First-principles data

Compound; Space group; Case; Theory; Remark; Result
La₈Ni₂C; C2/m, #12; -; r²SCAN; -; "La 5d PDOS per atom integrated over occupied states 2.2; E_F-referenced center of mass of the occupied La 5d partial DOS -1.36 eV; La 4f PDOS per atom integrated over occupied states 0.1; E_F-referenced center of mass of the occupied La 4f partial DOS -1.27 eV; Ni 3d PDOS per atom integrated over occupied states 8.8; E_F-referenced center of mass of the occupied Ni 3d partial DOS -2.12 eV"
LiHgPO₄; P4̄2₁m, #113; -; r²SCAN; -; "largest longitudinal piezoelectric stress constant 0.19 C/m2; largest longitudinal piezoelectric charge coefficient 2.9 pC/N; largest shear component of the piezoelectric strain tensor 6.6 pC/N; absolute value of the hydrostatic piezoelectric modulus d_h 0.0 pC/N; piezoelectric voltage constant g_33 maximized over crystal orientation 40.1 mV m/N; maximum k_t² 0.3 %"
BiTa7O19; P-6c2; Nd on Bi's site, in the growth that favours it most; r²SCAN with HSE06 band edges; further charges may be stable; formation energy for E_F in the middle of the band gap 0.03 eV
Mg₄RhPtSn₂; P6̄m2, #187; -; r²SCAN; -; bulk modulus B_0 92 GPa